{"formula": "GaAs(110) deposited on OsAs2(010)", "xc": "r2SCAN+rVV10", "work of separation [J/m²]": 1.62, "shortest distance across [Å]": 2.46, "interface dipole [eV]": -0.0647}
{"formula": "Tl2SiS3", "sg": "P-1, no. 2", "xc": "r2SCAN+SOC", "valence spin splitting [meV]": 0.00, "valence spin splitting coefficient α [eV Å]": 0.00, "conduction spin splitting [meV]": 0.00, "conduction spin splitting coefficient α [eV Å]": 0.00}